DFT results

r2SCAN+D3(BJ) run on C32H34N2O2Se2 in No. 2 finished: cell volume V (Z = 1) = 650.6 Å³
PET-OMAD-S (machine-learned potential) run on Au3Cd in No. 221 finished: cell volume V (Z = 1) = 69.82 Å³
PET-OMat-S (machine-learned potential) run on ZrTiZnN in No. 10 finished: cell volume V (Z = 2) = 119.2 Å³
MACE-MPA-0 (machine-learned potential) run on BaCrPO6 in No. 149 finished: cell volume V (9 atoms) = 119.9 Å³
r2SCAN+D3 run on rock-salt AgBr finished: cell volume V = 189.1 Å³, number of atoms in the cell = 8, volume per atom = 23.64 Å³
AM05 run on GeSi5 in No. 164 finished: cell volume V (12 atoms) = 246.5 Å³
r2SCAN+rVV10 run on Ge2InSbTe5 in No. 160 finished: cell volume V (hexagonal axes, 27 atoms) = 810.0 Å³
PET-OMat-S (machine-learned potential) run on MnRhSb6 in C2/m finished: cell volume V (32 atoms) = 825.2 Å³
r2SCAN+D3(BJ) run on SrSbSe2F in P4/nmm finished: cell volume V (Z = 2) = 237.7 Å³
r2SCAN meta-GGA run on Mn2Pd3Sn in No. 12 finished: cell volume V (24 atoms) = 380.6 Å³
rev-vdW-DF2 run on SrGaSn3 in I4mm (remark: doubtful: this method may have relaxed the cell to another structure than the given one) finished: cell volume V = 299.4 Å³, number of formula units Z = 2, volume per atom = 29.94 Å³
HSE03 run on RhCo4 in No. 87 finished: cell volume V (10 atoms) = 121.2 Å³
r2SCAN+rVV10 run on NaC4 in No. 164 finished: cell volume V = 164.7 Å³, number of atoms in the cell = 10, volume per atom = 16.47 Å³
r2SCAN meta-GGA run on BaLaAg2 in No. 123 finished: cell volume V (Z = 1) = 123.5 Å³
r2SCAN+rVV10 run on KTaSe3 in No. 62 finished: cell volume V = 547.8 Å³, number of atoms in the cell = 20
r2SCAN meta-GGA run on BaSr4O5 in No. 166 finished: cell volume V (hexagonal axes) = 538.5 Å³, number of formula units Z = 3